{"compound": "Zn4RuTi3", "space_group": "P4/mmm, No. 123", "method": "r2SCAN+D3(BJ)-ATM", "conventional cell volume [Å³]": 118.1, "number of formula units Z": 1}
{"compound": "UPbBa2S6", "space_group": "C2/m, No. 12", "method": "r2SCAN+rVV10", "conventional cell volume (Z = 2) [Å³]": 563.2}
{"compound": "Al5As4Bi", "space_group": "I-4, No. 82", "method": "HSE06", "conventional cell volume (20 atoms) [Å³]": 487.7, "volume per atom [Å³]": 24.39}
{"compound": "RuBaPF", "space_group": "P4/nmm, No. 129", "method": "r2SCAN", "conventional cell volume (Z = 2) [Å³]": 156.2}
{"compound": "Al2Lu6C", "space_group": "P4/mmm, No. 123", "method": "r2SCAN+rVV10", "conventional cell volume [Å³]": 202.8, "number of formula units Z": 1}
{"compound": "GaCuPtNi", "space_group": "P4/nmm, No. 129", "method": "PBEsol", "conventional cell volume [Å³]": 101.1, "number of formula units Z": 2}
{"compound": "C15H11ClO4", "space_group": "P2_1, No. 4", "method": "r2SCAN+rVV10", "conventional cell volume (Z = 2) [Å³]": 616.9, "volume per atom [Å³]": 9.950}
{"compound": "Ni", "method": "MACE-MPA-0 (machine-learned potential)", "conventional cell volume (4 atoms) [Å³]": 43.66}
{"compound": "K3Mg3Mn2Zn7P9", "space_group": "Cm", "method": "r2SCAN", "conventional cell volume [Å³]": 995.0, "number of formula units Z": 2, "volume per atom [Å³]": 20.73}
{"compound": "Rh6TaHf", "space_group": "P4/mmm, No. 123", "method": "BEEF-vdW", "conventional cell volume (Z = 1) [Å³]": 121.4}
{"compound": "Hg2PBr", "space_group": "R-3m, No. 166", "method": "PBE+D3(BJ)", "conventional cell volume (hexagonal axes) [Å³]": 286.8, "number of atoms in the cell": 12}
{"compound": "PbAu3", "space_group": "Pmmn, No. 59", "method": "PBE", "remark": "doubtful: it relaxed to a cell whose proportions differ from the given one's by over 8%", "conventional cell volume [Å³]": 173.0, "number of atoms in the cell": 8}
{"compound": "In2PAs", "space_group": "Pm, No. 6", "method": "r2SCAN", "conventional cell volume [Å³]": 324.7, "number of formula units Z": 3}
{"compound": "ZrSc2N2S2", "space_group": "P-6m2, No. 187", "method": "r2SCAN", "conventional cell volume (7 atoms) [Å³]": 119.1}
{"compound": "double perovskite CrMnLa2O6", "method": "r2SCAN", "conventional cell volume (20 atoms) [Å³]": 238.6}
{"compound": "C2N2Te", "space_group": "Cmce, No. 64", "method": "rVV10", "conventional cell volume [Å³]": 873.2, "number of atoms in the cell": 40}
{"compound": "tetragonal Nb5Ge3", "method": "PBE", "conventional cell volume (Z = 4) [Å³]": 539.5}
{"compound": "Ge2NbO6", "space_group": "P21/c", "method": "r2SCAN", "conventional cell volume [Å³]": 1056, "number of formula units Z": 8, "volume per atom [Å³]": 14.66}
{"compound": "Ag15CuBe8Ge8O32", "space_group": "C2", "method": "HSE06", "conventional cell volume [Å³]": 1510, "number of atoms in the cell": 128}
{"compound": "SnOs2Ti", "space_group": "Fm-3m, No. 225", "method": "PET-MAD-S 1.6 (machine-learned potential)", "conventional cell volume [Å³]": 248.7, "number of formula units Z": 4}
{"compound": "CdFe2SnO6", "space_group": "Pbcm", "method": "r2SCAN+U", "conventional cell volume (Z = 4) [Å³]": 474.8}
{"compound": "Al2Co3Fe", "space_group": "P4/mmm, No. 123", "method": "r2SCAN", "conventional cell volume [Å³]": 68.52, "number of atoms in the cell": 6}
{"compound": "GaTi2", "space_group": "P6_3/mmc, No. 194", "method": "PBEsol", "conventional cell volume (6 atoms) [Å³]": 93.72}
{"compound": "Al2ZnS2TeSe", "space_group": "P1, No. 1", "method": "SevenNet-l3i5 (machine-learned potential)", "conventional cell volume (Z = 1) [Å³]": 174.2}